Computed values

RuCoNi2Si8 (R-3m)
functional: PET-OMat-S (machine-learned potential)
unit cell volume (hexagonal axes, 36 atoms): 490.9 Å³

tetragonal ZnNi2FeN (No. 123)
functional: DFT (LDA)
conventional cell volume: 49.88 Å³
number of formula units Z: 1

cubic AlNiAuTi (No. 216)
functional: DFT (r2SCAN)
cell volume: 233.1 Å³
number of formula units Z: 4

monoclinic tin(IV) oxide (SnO2) (No. 4)
functional: DFT (r2SCAN)
cell volume: 264.2 Å³
number of formula units Z: 4

BaMnF6 (Fm-3m)
functional: r²SCAN+U
unit cell volume (32 atoms): 676.8 Å³

orthorhombic Hf2NiSrO6 (No. 51)
functional: r²SCAN+U
volume of the unit cell: 1035 Å³
number of atoms in the cell: 80
volume per atom: 12.94 Å³

tetragonal Ga2AgLu3 (No. 123)
functional: PET-OMat-S (machine-learned potential)
remark: doubtful: it relaxed to a cell whose proportions differ from the given one's by over 8%
conventional cell volume: 130.4 Å³
number of atoms in the cell: 6

trigonal MgEu2F6 (No. 147)
functional: DFT (r2SCAN)
cell volume V (9 atoms): 116.1 Å³
volume per atom: 12.90 Å³